Computed values

Formula	Space group	Functional	Remark	Result
AlCu$_2$Ti$_3$	P4/mmm, tetragonal	r²SCAN-L	-	unit cell volume 88.68 Å³; number of formula units Z 1
Zn$_2$C$_3$	C2/m, monoclinic	vdW-DF2	doubtful: this method may have relaxed the cell to another structure than the given one	cell volume V (Z = 2) 127.5 Å³
Ni$_4$Si$_3$Ge	Pm, monoclinic	DFT (r2SCAN)	-	conventional cell volume (8 atoms) 98.41 Å³
CuTeBr	P2$_1$/c, monoclinic	r²SCAN+rVV10	-	volume of the unit cell 320.8 Å³; number of atoms in the cell 12
PdTa$_3$	Cmmm, orthorhombic	DFT (r2SCAN)	-	unit cell volume 137.2 Å³; number of formula units Z 2
Fe$_2$W	Fd-3m, cubic	optB86b-vdW	-	unit-cell volume 287.7 Å³; number of atoms in the cell 24
TiZrCaSrO$_6$	P-42$_1$m, tetragonal	MACE-MPA-0 (machine-learned potential)	-	unit cell volume (20 atoms) 258.3 Å³
RbTa(AsO4)2	P-3	DFT (r2SCAN)	-	unit cell volume (Z = 1) 202.1 Å³